Calculated properties

crystal  space group  theory  remark  result
monoclinic HgCd4SeTe4  #8  HSE06  -  unit cell volume 680.6 Å³; number of atoms in the cell 20; volume per atom 34.03 Å³
monoclinic Y2La4Ge3Se3  #12  PET-OMAD-S (machine-learned potential)  -  volume of the conventional unit cell (24 atoms) 658.8 Å³
Fe2OSe  R-3m  SevenNet-l3i5 (machine-learned potential)  not the ground state; doubtful: it relaxed to a cell whose proportions differ from the given one's by over 8%  unit cell volume (hexagonal axes, Z = 3) 156.5 Å³
orthorhombic Al2Ca5Sb6  #55  r2SCAN  -  volume of the unit cell 761.5 Å³; number of formula units Z 2